First-principles data

At the HSEsol level, Ba6 Cl1 N1 Sn2 in P2₁/c shows a total magnetic moment of 0.00 μB per formula unit. According to r2SCAN+rVV10, W2O4(P2O7) in Pnma has a total magnetic moment of 0.00 μB per formula unit. At the r2SCAN level, Ag2 Eu1 F2 S2 Sr1 in P4mm shows a total magnetic moment of 6.95 μB/formula unit. According to r2SCAN, Lu5 Pt3 in P6₃/mcm has a net magnetic moment of 0.00 μB per formula unit. According to r2SCAN, C1 Cr2 Ga1 in P6₃/mmc has a total spin moment of 0.00 μB/formula unit. At the WC level, TiScO3 in R3c shows a magnetic moment of 0.77 μB/formula unit. According to r2SCAN, In1 Na1 Tl1 in P6₃mc has a magnetic moment of 0.00 μB per formula unit. At the r2SCAN level, Mn1 Ni2 Se4 in C2/m shows a total magnetic moment of 0.00 μB per formula unit.